Computed values

1. Nb₂Si₃C₅ (P3m1, trigonal), boron incorporated on the carbon sublattice (site 3 of 5), 1/20 substitution: DFT-HSE06 N(E) within ~0.4 eV of EF 0.253 states/eV per atom
2. LaAg₂O₄ (I4₁/a, tetragonal), neutral helium interstitial, simulation box of 28 atoms: MS0 N(E) within ~0.4 eV of EF 0.420 states/eV per atom
3. SrCu2O3 (Cmmm), Ta substituting for Sr, 1 in 6: DFT-PBEsol N(E) within ~0.4 eV of EF 0.331 states/eV per atom
4. NbS2 (Pa-3): r2SCAN+D3(BJ) N(E) within ~0.4 eV of EF 0.895 states/eV per atom, G_VRH 38.33 GPa, isotropic Young's modulus in the Voigt–Reuss–Hill (VRH) scheme 104.7 GPa, E − E(P63/mmc) 389.2 meV/atom, ν (Hill average) 0.366, longitudinal sound velocity vl (polycrystalline) 6.226 km/s
5. Ti₄Ni₄Ge₃Si₅ (Pm, monoclinic), platinum incorporated on the nickel sublattice (site 1 of 4), 1/8 substitution: DFT-r2SCAN N(E) within ~0.4 eV of EF 0.603 states/eV per atom
6. ScTi₂Ir₉ (P4/mmm, tetragonal), neutral titanium-on-scandium antisite, simulation box of 48 atoms: r2SCAN+rVV10 N(E) within ~0.4 eV of EF 0.782 states/eV per atom
7. SrPdAuSiGe (C2, monoclinic): DFT-HSE06 N(E) within ~0.4 eV of EF 0.353 states/eV per atom, highest Gamma-point phonon wavenumber of the calculated cell 297.1 cm^-1, ΔH_mix relative to SrPdAuSi₂ (I-4m2) and SrPdAuGe₂ (I-4m2) -0.478 meV/atom
8. TiMo2VS8 (P3m1), Ta substituting for Mo (site 1 of 2), 1 in 6: rVV10 N(E) within ~0.4 eV of EF 0.350 states/eV per atom, electron spin polarization in an energy window around EF -13.51 %, cell spin magnetic moment 2.651 μB, maximum local spin moment 0.840 μB
9. Ag₃Al₅ (P1, triclinic), neutral missing aluminum atom (site 5 of 5), simulation box of 32 atoms: DFT-PBEsol N(E) within ~0.4 eV of EF 0.334 states/eV per atom
10. WAu₅ (P2/m, monoclinic): DFT-r2SCAN (remark: doubtful: the cells may be in different spin or electronic states, so their differences needn't come from the stated change) N(E) within ~0.4 eV of EF 0.754 states/eV per atom
11. SrCaPtCuAl₄ (P1, triclinic): DFT-PBEsol N(E) within ~0.4 eV of EF 0.425 states/eV per atom, configurational energy (Amm2 ordering taken as zero) 3.478 meV/atom
12. CdScPdNi (P4/nmm): DFT-r2SCAN N(E) within ~0.4 eV of EF 0.432 states/eV per atom, configurational energy (F-43m ordering taken as zero) 12.30 meV/atom
13. TiAg₂Al₉ (P4/mmm, tetragonal), gallium incorporated on the aluminum sublattice (site 4 of 4), 11.1% Ga doping: DFT (LDA) N(E) within ~0.4 eV of EF 0.421 states/eV per atom
14. La2SbSe (C2/m): r2SCAN+D3(BJ) N(E) within ~0.4 eV of EF 0.444 states/eV per atom
15. Ti₅Co₆Ni (C2/m, monoclinic), neutral titanium-on-cobalt antisite (next to 5 Co, 1 Ni and 7 Ti), simulation box of 24 atoms: r2SCAN+rVV10 N(E) within ~0.4 eV of EF 0.657 states/eV per atom, electron spin polarization in an energy window around EF 27.88 %, cell spin magnetic moment 7.766 μB, maximum local spin moment 1.191 μB
16. CrSnS2 (R-3m), spins parallel: WC N(E) within ~0.4 eV of EF 0.484 states/eV per atom, electron spin polarization in an energy window around EF 71.00 %, maximum local spin moment 2.522 μB
17. ZrPt6Zn5 (C2/m), neutral Zr-on-Pt antisite (next to 4 Pt, 7 Zn and 1 Zr), 36-atom cell: r2SCAN+SOC N(E) within ~0.4 eV of EF 0.301 states/eV per atom
18. Y2In3 (Fdd2): DFT-PBEsol N(E) within ~0.4 eV of EF 0.714 states/eV per atom
19. WVS₄ (P-3m1, trigonal), scandium incorporated on the vanadium sublattice, 1/6 substitution: r2SCAN+rVV10 N(E) within ~0.4 eV of EF 0.174 states/eV per atom, electron spin polarization in an energy window around EF 14.35 %, cell spin magnetic moment 4.143 μB, maximum local spin moment 0.987 μB
20. SnGe₂Si₄ (P1, triclinic), antimony incorporated on the germanium sublattice (site 3 of 4), 1/8 substitution: optB88-vdW N(E) within ~0.4 eV of EF 0.217 states/eV per atom
21. Nb₃Ru₄Ga (R-3m, rhombohedral), neutral missing niobium atom (14-fold site), simulation box of 32 atoms: r2SCAN+SOC N(E) within ~0.4 eV of EF 0.551 states/eV per atom
22. MnTi₂Se₄ (C2/m, monoclinic), 120° spiral spin structure: WC N(E) within ~0.4 eV of EF 0.616 states/eV per atom, maximum local spin moment 3.766 μB, energy difference ΔE with respect to the FM-initialised solution 39.51 meV per Mn atom
23. Au2Ag8InSb (C2/m), at 10 GPa: DFT-PBEsol (remark: doubtful) N(E) within ~0.4 eV of EF 0.231 states/eV per atom
24. WSi₇C₈ (P3m1, trigonal): DFT-PBEsol N(E) within ~0.4 eV of EF 0.119 states/eV per atom